formula; theory; remark; result
single-layer PbI2/Pd(111) interface; r2SCAN+rVV10; the sheet didn't stay whole; "work of adhesion W_adh for rigid separation 1.182 J m⁻²; interfacial separation d_int 2.442 Å; WF of the contact 5.319 eV; ΔE_vac on adding the sheet -0.524 eV"
single-layer PtS2/Co(10-10) interface; r2SCAN+rVV10; the sheet didn't stay whole; "work of adhesion W_adh for rigid separation 1.89 J m⁻²; interfacial separation d_int 1.75 Å; WF of the contact 4.82 eV; ΔE_vac on adding the sheet 0.518 eV"
single-layer ZrNCl/Pb(111) interface; r2SCAN+rVV10; -; "work of adhesion W_adh for rigid separation 0.318 J m⁻²; interfacial separation d_int 3.30 Å; WF of the contact 3.92 eV; ΔE_vac on adding the sheet 0.796 eV"
single-layer HfS2/Sb(01-12) interface; r2SCAN+rVV10; -; "work of adhesion W_adh for rigid separation 0.356 J m⁻²; interfacial separation d_int 3.37 Å; WF of the contact 4.31 eV"